Al2AsP in I-42d was studied in DFT-r2SCAN, where its powder SHG coefficient equals 17.1 pm/V, its maximum SHG coefficient d for parallel pump and harmonic polarizations equals 23.3 pm/V and its Miller's delta equals 0.055 pm/V.

Within DFT-r2SCAN, In<sub>2</sub>Mg<sub>3</sub>S<sub>6</sub> in No. 146 is found to have a powder SHG coefficient of 5.45 pm/V, a maximum SHG coefficient d for parallel pump and harmonic polarizations of 7.83 pm/V and a Miller's delta of 0.127 pm/V.

Within DFT-r2SCAN, BiMg<sub>2</sub>BaSb in No. 156 is found to have a powder SHG coefficient of 7.54 pm/V, a maximum SHG coefficient d for parallel pump and harmonic polarizations of 12.2 pm/V and a Miller's delta of 0.012 pm/V.

Within DFT-r2SCAN, K6Ge2O7 in P21/c is found to have a powder SHG coefficient of 0.00 pm/V and a maximum SHG coefficient d for parallel pump and harmonic polarizations of 0.00 pm/V.

Within DFT-r2SCAN, CdNa<sub>2</sub>Ge<sub>2</sub>S<sub>6</sub> in No. 9 is found to have a powder SHG coefficient of 4.56 pm/V, a maximum SHG coefficient d for parallel pump and harmonic polarizations of 6.30 pm/V and a Miller's delta of 0.118 pm/V.

Sr2Al2O5 in Ima2 was studied in DFT-r2SCAN, where its powder SHG coefficient equals 0.28 pm/V, its maximum SHG coefficient d for parallel pump and harmonic polarizations equals 0.55 pm/V and its Miller's delta equals 0.023 pm/V.

MgCdGe2P4 in I-4 was studied in DFT-r2SCAN, where its powder SHG coefficient equals 72.2 pm/V, its maximum SHG coefficient d for parallel pump and harmonic polarizations equals 98.7 pm/V and its Miller's delta equals 0.118 pm/V.

Within DFT-r2SCAN, Hf<sub>3</sub>SiO<sub>8</sub> in No. 215 is found to have a powder SHG coefficient of 2.30 pm/V, a maximum SHG coefficient d for parallel pump and harmonic polarizations of 3.14 pm/V, an index of refraction of 2.10 and a Miller's delta of 0.058 pm/V.